DFT results

compound & space group & functional & result \\
\hline
cubic tetrairon nitride & No. 215 & GGA-PBEsol & volume of the unit cell (5 atoms) 52.26 Å³ \\
rhombohedral FrBiBr$_{6}$ & No. 148 & r2SCANh+SOC & unit cell volume (hexagonal axes, Z = 3) 901.2 Å³ \\
orthorhombic zinc titanium nitride & No. 33 & GGA-PBEsol & cell volume V (16 atoms) 188.8 Å³ \\
monoclinic Ca$_{2}$Os$_{2}$SiGeC & No. 8 & GGA-PBEsol & unit-cell volume (Z = 2) 243.6 Å³ \\
tetragonal LaNiGe$_{3}$ & No. 107 & HSE & cell volume V 186.8 Å³; number of atoms in the cell 10; volume per atom 18.68 Å³ \\
FeSbI & Pmn21 & r²SCAN & volume of the conventional unit cell 133.8 Å³; number of formula units Z 2 \\
Au6InAl & P4/mmm & SG4 & cell volume 137.0 Å³; number of atoms in the cell 8 \\
rhombohedral CoPd$_{5}$Ge$_{3}$ & No. 160 & r²SCAN & conventional cell volume (hexagonal axes, Z = 9) 1186 Å³ \\